Calculated properties

formula & space group & theory & result & measured \\
\hline
cubic Y$_{2}$PbO$_{4}$ & Fd$\bar{3}$m, cubic & r2SCAN shifted to the HSE06 gap + spin-orbit coupling & refractive index extrapolated to infinite wavelength 2.10; high-frequency dielectric constant ε$_{∞}$ 4.40; RI at 589 nm 2.18; Abbe's number 16; photon energy hν at the 1 per micron onset of direct absorption 3.71 eV; theoretical E$_{onset}$ − E$_{g}$ 0.18 eV & - \\
tetragonal AgNa$_{2}$PSe$_{4}$ & I$\bar{4}$, tetragonal & r2SCAN+rVV10 shifted to the HSE06 gap & refractive index extrapolated to infinite wavelength 2.40; high-frequency dielectric constant ε$_{∞}$ 5.74; RI at 589 nm 2.61; long-wavelength birefringence 0.157; birefringence Δn at 589 nm 0.213; photon energy hν at the 1 per micron onset of direct absorption 2.08 eV & - \\
monoclinic TiUKO$_{5}$ & C2/c, monoclinic & r2SCAN+U shifted to the HSE06 gap & refractive index extrapolated to infinite wavelength 1.91; high-frequency dielectric constant ε$_{∞}$ 3.66; RI at 589 nm 1.96; long-wavelength birefringence 0.063; birefringence Δn at 589 nm 0.068; Abbe's number 30 & - \\
C18H30N12NiO8S6 & P-1 & r2SCAN+rVV10 shifted to the HSE06 gap & refractive index extrapolated to infinite wavelength 1.82; high-frequency dielectric constant ε$_{∞}$ 3.32; RI at 589 nm 1.88; long-wavelength birefringence 0.352; birefringence Δn at 589 nm 0.420; Abbe's number 18 & - \\
Cu(C2SO4F3)2·4H2O & P-1 & r2SCAN+rVV10 shifted to the HSE06 gap & refractive index extrapolated to infinite wavelength 1.51; high-frequency dielectric constant ε$_{∞}$ 2.28; RI at 589 nm 1.52; long-wavelength birefringence 0.130; birefringence Δn at 589 nm 0.135; Abbe's number 77 & - \\
triclinic C$_{36}$H$_{26}$S$_{4}$ & P$\bar{1}$, triclinic & r2SCAN+rVV10 shifted to the HSE06 gap & refractive index extrapolated to infinite wavelength 2.53; high-frequency dielectric constant ε$_{∞}$ 6.40; long-wavelength birefringence 1.224; birefringence Δn at 589 nm 4.423; photon energy hν at the 1 per micron onset of direct absorption 1.33 eV; theoretical E$_{onset}$ − E$_{g}$ 0.00 eV & - \\
monoclinic Lu$_{2}$BaF$_{8}$ & C2/m, monoclinic & r2SCAN shifted to the HSE06 gap & refractive index extrapolated to infinite wavelength 1.56; high-frequency dielectric constant ε$_{∞}$ 2.44; RI at 589 nm 1.57; long-wavelength birefringence 0.015; birefringence Δn at 589 nm 0.016; Abbe's number 110 & - \\
patronite VS$_{4}$ & - & r2SCAN+rVV10 shifted to the HSE06 gap & refractive index extrapolated to infinite wavelength 2.54; high-frequency dielectric constant ε$_{∞}$ 6.45; RI at 589 nm 2.72; long-wavelength birefringence 0.240; birefringence Δn at 589 nm 0.366; photon energy hν at the 1 per micron onset of direct absorption 2.74 eV & - \\
triclinic RbSeS$_{2}$ & P1, triclinic & r2SCAN+rVV10 shifted to the HSE06 gap & refractive index extrapolated to infinite wavelength 2.47; high-frequency dielectric constant ε$_{∞}$ 6.08; RI at 589 nm 3.32; long-wavelength birefringence 0.893; birefringence Δn at 589 nm 2.340; photon energy hν at the 1 per micron onset of direct absorption 2.02 eV & - \\
monoclinic PuBi$_{2}$PmO$_{8}$ & C2/m, monoclinic & r2SCAN shifted to the HSE06 gap & refractive index extrapolated to infinite wavelength 2.27; high-frequency dielectric constant ε$_{∞}$ 5.15; RI at 589 nm 2.50; long-wavelength birefringence 0.183; birefringence Δn at 589 nm 0.312; photon energy hν at the 1 per micron onset of direct absorption 2.28 eV & - \\
tetragonal Cs$_{2}$PBr$_{5}$ & I4mm, tetragonal & r2SCAN+rVV10 shifted to the HSE06 gap & refractive index extrapolated to infinite wavelength 1.98; high-frequency dielectric constant ε$_{∞}$ 3.91; RI at 589 nm 2.09; long-wavelength birefringence 0.244; birefringence Δn at 589 nm 0.332; Abbe's number 10 & - \\
monoclinic Zn$_{2}$PbCs$_{2}$S$_{4}$ & C2/m, monoclinic & r2SCAN+rVV10 shifted to the HSE06 gap & refractive index extrapolated to infinite wavelength 2.33; high-frequency dielectric constant ε$_{∞}$ 5.41; RI at 589 nm 2.46; long-wavelength birefringence 0.107; birefringence Δn at 589 nm 0.131; photon energy hν at the 1 per micron onset of direct absorption 3.08 eV & - \\
triclinic Ti$_{2}$CrTl$_{2}$S$_{6}$ & P$\bar{1}$, triclinic & r2SCAN shifted to the HSE06 gap & refractive index extrapolated to infinite wavelength 3.08; high-frequency dielectric constant ε$_{∞}$ 9.49; RI at 589 nm 2.92; long-wavelength birefringence 0.335; birefringence Δn at 589 nm 1.580; photon energy hν at the 1 per micron onset of direct absorption 1.16 eV & - \\
orthorhombic Pb$_{2}$CO$_{6}$S$_{2}$ & Pnma, orthorhombic & r2SCAN shifted to the HSE06 gap + spin-orbit coupling & refractive index extrapolated to infinite wavelength 2.11; high-frequency dielectric constant ε$_{∞}$ 4.47; RI at 589 nm 2.20; long-wavelength birefringence 0.143; birefringence Δn at 589 nm 0.179; Abbe's number 18 & - \\
rhombohedral K$_{2}$HfB$_{2}$O$_{6}$ & R$\bar{3}$m, rhombohedral & r2SCAN shifted to the HSE06 gap & refractive index extrapolated to infinite wavelength 1.70; high-frequency dielectric constant ε$_{∞}$ 2.89; RI at 589 nm 1.72; long-wavelength birefringence 0.071; birefringence Δn at 589 nm 0.075; Abbe's number 58 & - \\
cubic NiSeS & P2$_{1}$3, cubic & r2SCAN shifted to the HSE06 gap & refractive index extrapolated to infinite wavelength 3.33; high-frequency dielectric constant ε$_{∞}$ 11.1; RI at 589 nm 4.45; photon energy hν at the 1 per micron onset of direct absorption 2.04 eV; theoretical E$_{onset}$ − E$_{g}$ 0.10 eV; photon energy hν at the 10 per micron onset of direct absorption 2.10 eV & - \\
Ag8TeSe6 & Pmn21 & r2SCAN shifted to the HSE06 gap & refractive index extrapolated to infinite wavelength 3.54; high-frequency dielectric constant ε$_{∞}$ 12.5; RI at 589 nm 3.81; long-wavelength birefringence 0.864; birefringence Δn at 589 nm 0.224; photon energy hν at the 1 per micron onset of direct absorption 1.06 eV & - \\
calcite-type SrCO$_{3}$ & - & r2SCAN shifted to the HSE06 gap & refractive index extrapolated to infinite wavelength 1.59; high-frequency dielectric constant ε$_{∞}$ 2.52; RI at 589 nm 1.60; long-wavelength birefringence 0.140; birefringence Δn at 589 nm 0.148; Abbe's number 65 & SrCO3 (Pnma): refractive index 1.61 (at 589 nm); SrCO3 (strontianite, Pnma): size of the birefringence 0.148 (at 589 nm) \\
rhombohedral ScLa$_{3}$Rb$_{4}$Se$_{8}$ & R$\bar{3}$m, rhombohedral & r2SCAN+rVV10 shifted to the HSE06 gap & refractive index extrapolated to infinite wavelength 2.28; high-frequency dielectric constant ε$_{∞}$ 5.18; RI at 589 nm 2.44; long-wavelength birefringence 0.130; birefringence Δn at 589 nm 0.186; photon energy hν at the 1 per micron onset of direct absorption 3.03 eV & - \\
Sr3U4N9 & R3 & r2SCAN shifted to the HSE06 gap & refractive index extrapolated to infinite wavelength 3.10; high-frequency dielectric constant ε$_{∞}$ 9.61; RI at 589 nm 3.14; long-wavelength birefringence 0.062; birefringence Δn at 589 nm 0.119; photon energy hν at the 1 per micron onset of direct absorption 1.22 eV & - \\
RbAgCuF6 & C2 & r2SCAN shifted to the HSE06 gap & refractive index extrapolated to infinite wavelength 1.61; high-frequency dielectric constant ε$_{∞}$ 2.59; RI at 589 nm 1.68; long-wavelength birefringence 0.173; birefringence Δn at 589 nm 0.227; photon energy hν at the 1 per micron onset of direct absorption 2.64 eV & - \\
monoclinic Bi$_{2}$NaRbO$_{4}$ & C2, monoclinic & r2SCAN shifted to the HSE06 gap & refractive index extrapolated to infinite wavelength 1.97; high-frequency dielectric constant ε$_{∞}$ 3.87; RI at 589 nm 2.04; long-wavelength birefringence 0.156; birefringence Δn at 589 nm 0.179; Abbe's number 17 & - \\
BaLa2NiO5 & Immm & r2SCAN+U shifted to the HSE06 gap & refractive index extrapolated to infinite wavelength 2.06; high-frequency dielectric constant ε$_{∞}$ 4.25; RI at 589 nm 2.11; long-wavelength birefringence 0.050; birefringence Δn at 589 nm 0.055; Abbe's number 31 & - \\
rhombohedral Rh$_{2}$S$_{3}$O$_{12}$ & R$\bar{3}$, rhombohedral & r2SCAN shifted to the HSE06 gap & refractive index extrapolated to infinite wavelength 1.94; high-frequency dielectric constant ε$_{∞}$ 3.77; RI at 589 nm 2.01; long-wavelength birefringence 0.018; birefringence Δn at 589 nm 0.023; Abbe's number 17 & - \\
rhombohedral RhCaF$_{6}$ & R$\bar{3}$, rhombohedral & r2SCAN shifted to the HSE06 gap & refractive index extrapolated to infinite wavelength 1.64; high-frequency dielectric constant ε$_{∞}$ 2.68; RI at 589 nm 1.75; long-wavelength birefringence 0.031; birefringence Δn at 589 nm 0.088; photon energy hν at the 1 per micron onset of direct absorption 2.36 eV & - \\
monoclinic Sn$_{2}$AgNa$_{3}$O$_{6}$ & C2/m, monoclinic & r2SCAN shifted to the HSE06 gap & refractive index extrapolated to infinite wavelength 1.87; high-frequency dielectric constant ε$_{∞}$ 3.49; RI at 589 nm 1.91; long-wavelength birefringence 0.070; birefringence Δn at 589 nm 0.081; photon energy hν at the 1 per micron onset of direct absorption 3.60 eV & - \\
orthorhombic PaCoLiO$_{4}$ & Imma, orthorhombic & r2SCAN+U shifted to the HSE06 gap & refractive index extrapolated to infinite wavelength 1.95; high-frequency dielectric constant ε$_{∞}$ 3.81; RI at 589 nm 1.99; long-wavelength birefringence 0.151; birefringence Δn at 589 nm 0.162; Abbe's number 34 & - \\
Li6OsN4 & P42/nmc & r2SCAN shifted to the HSE06 gap & refractive index extrapolated to infinite wavelength 2.59; high-frequency dielectric constant ε$_{∞}$ 6.73; RI at 589 nm 1.67; long-wavelength birefringence 0.394; birefringence Δn at 589 nm 0.007; photon energy hν at the 1 per micron onset of direct absorption 1.27 eV & - \\
monoclinic Ta$_{2}$Ba$_{3}$Se$_{9}$ & P2$_{1}$/c, monoclinic & r2SCAN+rVV10 shifted to the HSE06 gap & refractive index extrapolated to infinite wavelength 2.87; high-frequency dielectric constant ε$_{∞}$ 8.24; RI at 589 nm 3.58; long-wavelength birefringence 0.368; birefringence Δn at 589 nm 0.754; photon energy hν at the 1 per micron onset of direct absorption 2.02 eV & - \\
cubic MgTl$_{6}$Br$_{8}$ & Fm$\bar{3}$m, cubic & r2SCAN+rVV10 shifted to the HSE06 gap & refractive index extrapolated to infinite wavelength 2.06; high-frequency dielectric constant ε$_{∞}$ 4.24; RI at 589 nm 2.16; Abbe's number 14; photon energy hν at the 1 per micron onset of direct absorption 3.12 eV; theoretical E$_{onset}$ − E$_{g}$ 0.11 eV & - \\
TlNbH2Cl8 & P-1 & r2SCAN+rVV10 shifted to the HSE06 gap & refractive index extrapolated to infinite wavelength 2.03; high-frequency dielectric constant ε$_{∞}$ 4.13; RI at 589 nm 2.16; long-wavelength birefringence 0.113; birefringence Δn at 589 nm 0.146; Abbe's number 9.0 & - \\
monoclinic C$_{7}$H$_{9}$ClO$_{3}$ & P2$_{1}$, monoclinic & r2SCAN+rVV10 shifted to the HSE06 gap & refractive index extrapolated to infinite wavelength 1.67; high-frequency dielectric constant ε$_{∞}$ 2.80; RI at 589 nm 1.71; long-wavelength birefringence 0.126; birefringence Δn at 589 nm 0.145; Abbe's number 28 & - \\